First-principles data

1. eta-Mn3N2, at 300 K: DFT (r2SCAN) median mean free path (MFP) of heat-conducting phonons 24 nm, median vg (heat carriers) 3.0 km/s, median relaxation time of heat-carrying phonons 10 ps
2. MgPbSSe (space group R3m): DFT (r2SCAN) B0 62 GPa
3. Bi2WO4(TeO3)2 (space group C2/c), O-site vacancy, site 8f at 0.0 0.1 0.9: r²SCAN+rVV10 with HSE06 band edges PL band width W(300 K) for electron capture by the +1 state 0.51 eV
4. Nd2Tb4O8(O2) (space group C2/m): DFT (r2SCAN) cell volume per atom 13.9 Å³ per atom
5. Tl2LaAcSe4 (space group P2/m): r²SCAN+rVV10 shifted to the HSE06 gap calculated excess of the optical onset over the energy gap 0.76 eV, E_onset (direct absorption, α = 10/μm) 3.58 eV, absorption coefficient at 589 nm from direct transitions 0.00 per μm, photovoltaic efficiency limit of a 0.5 μm film from direct optical transitions 5.0 %
6. Ir7Rh3 (space group C2/m), (010) facet, 7.6 Å film: r²SCAN+SOC (remark: doubtful: it includes the strain energy of another functional's geometry) surface energy γ 3.04 J/m2
7. KBaBP2O8 (space group Cc): hybrid DFT (HSE06) calculated Eg (direct) 7.24 eV, calculated energy gap including spin-orbit interaction 7.19 eV
8. Ti4AlAsN2 (space group P-6m2): DFT (r2SCAN) (remark: metallic, and in good metals electrons carry most of the heat) κel at 300 K from the Wiedemann–Franz relation 19 W m⁻¹ K⁻¹, Pugh's ductility index (B/G) 1.50, longitudinal wave speed cL 7.94 km/s, speed of sound (transverse waves) 4.72 km/s, mean sound velocity vm 5.22 km/s, Debye temperature (ΘD) 662 K, minimum lattice thermal conductivity 1.7 W m⁻¹ K⁻¹
9. GaCr(BO3)2 (space group R-3): hybrid DFT (HSE06) calculated Eg (direct) 5.09 eV
10. K3Ag3BiP (space group R3m): SevenNet-0 (machine-learned potential) Voigt–Reuss–Hill shear modulus 6.07 GPa, Hill Young's modulus EH 16.19 GPa, ω_max(Γ) of the simulation cell 281.6 cm^-1, ΔH_mix relative to K3Ag3Bi2 (R-3m) and K3Ag3P2 (R-3m) 19.04 meV per atom, Poisson's ratio νH in the Hill approximation 0.334, aggregate compressional wave velocity VP 2.317 km/s
11. β-Si3N4, Si-site vacancy complexed with O at an interstitial site: hybrid DFT (HSE06) (remark: the host may rearrange around v_Si–O_i(-5); v_Si–O_i(-5) may not be converged; v_Si–O_i can rearrange into a lower defect; v_Si can rearrange into a lower defect; the host may rearrange around O_i(-2)) Eb (energy cost of separating the pair) for V_Si[3-] + O_i[2-] → (V_Si-O_i)[5-] -1.02 eV
12. monoclinic ZrO2 (space group P21/c), oxygen divacancy: PBE0 (remark: at or just beyond a band edge in HSE06) transition level ε(2-/3-) measured from the VBM 5.63 eV, transition level ε(2-/3-) measured down from the CBM 0.34 eV
13. Cr2AlC (space group R3m), Ti substituting for Cr (site 2 of 2), 1 in 14: hybrid DFT (HSE06) ΔE_sub -2.10 eV
14. CaCu2P2 (space group I4/mmm): DFT (r2SCAN) Drude plasma frequency 2.84 eV, r.m.s. Fermi speed 4.54 ×10⁵ m/s, electrical resistivity times electron MFP 30.9 ×10⁻¹⁶ Ω m², ħω_p,min 2.80 eV, maximum Drude plasma frequency 2.92 eV, ρλ product along the best axis 26.4 ×10⁻¹⁶ Ω m²
15. Hf3NbZn8 (space group P3m1): DFT (r2SCAN) saturation magnetization 0.21 T, degree of spin polarisation at the Fermi energy -35 %
16. La3RuI3 (space group P21/m): r²SCAN+rVV10 PDOS(EF) of lanthanum 5d orbitals per eV per atom of La 0.24, PDOS(EF) of lanthanum 4f orbitals per eV per atom of La 0.020, PDOS(EF) of ruthenium 4d orbitals per eV per atom of Ru 0.044, PDOS(EF) of iodine 5p orbitals per eV per atom of I 0.013